With r2SCAN, we obtain for Sc$_{3}$Pd$_{2}$Zn$_{7}$ [R$\bar{3}$m] a density of states at the Fermi level of 0.63 per eV per atom.